Calculated properties

compound	space group	theory	result
tetragonal Co2VSi3	P-4m2, no. 115	AM05	conventional cell volume (6 atoms) 76.39 Å³; volume per atom 12.73 Å³
trigonal Pb2Al6SnSi6O24	P-3, no. 147	DFT-r2SCAN	unit cell volume (Z = 1) 537.0 Å³
orthorhombic CoPd4Ga	Pnma, no. 62	DFT-PBE	cell volume V 351.6 Å³; number of formula units Z 4
orthorhombic BiRu2O5	Pnma, no. 62	r2SCAN+rVV10	unit cell volume 359.4 Å³; number of formula units Z 4
rhombohedral NaScTe2	R-3m, no. 166	DFT-PBE	cell volume (hexagonal axes) 351.8 Å³; number of formula units Z 3
rhombohedral Mg2Zn2STe3	R3m, no. 160	DFT-r2SCAN	unit cell volume (hexagonal axes) 685.7 Å³; number of atoms in the cell 24
tetragonal MnNi4Si6	I-42m, no. 121	DFT-r2SCAN	cell volume V (Z = 2) 293.4 Å³
rhombohedral Sc2N	R-3m, no. 166	DFT-PBEsol	unit-cell volume (hexagonal axes) 282.1 Å³; number of formula units Z 6
Rb3AuSn4	Pmmn	DFT-r2SCAN	unit-cell volume 636.2 Å³; number of atoms in the cell 16; volume per atom 39.76 Å³
LiInZrS4	Imma	DFT-r2SCAN	unit cell volume 617.4 Å³; number of atoms in the cell 28
tetragonal TlCuF3	I4/mcm, no. 140	DFT-r2SCAN	unit cell volume 287.8 Å³; number of formula units Z 4
orthorhombic KLaMgS3	Pnma, no. 62	r2SCAN+rVV10	cell volume V 600.7 Å³; number of formula units Z 4; volume per atom 25.03 Å³